Computed values

According to SCAN+rVV10, Al$_{2}$Sn$_{4}$O$_{11}$ (#2) has a m$_{e}$* of 0.28 m0.
At the DFT-r2SCAN level, EuB5O7F3 (Cmc21) shows a m$_{e}$* of 0.63 m0.
According to DFT-HSE06, Li$_{2}$MgCl$_{2}$Br$_{2}$ (#65) has a m$_{e}$* of 0.34 m0.
At the DFT-r2SCAN level, AuHg$_{2}$BSe$_{2}$S$_{2}$ (#31) shows a m$_{e}$* of 0.21 m0.
At the rev-vdW-DF2 level, C$_{2}$H$_{4}$O$_{2}$SSe (#7) (at a pressure of 3 GPa) shows a m$_{e}$* of 0.88 m0.
According to HISS, Ba5SrS2Se4 (C2/m) (remark: doubtful) has a m$_{e}$* of 0.41 m0.
At the DFT-r2SCAN level, SrZn2P2 (P-3m1) (at 3 GPa) shows a m$_{e}$* of 0.33 m0.
According to DFT-r2SCAN, quartz-type BPO$_{4}$ has a m$_{e}$* of 0.56 m0.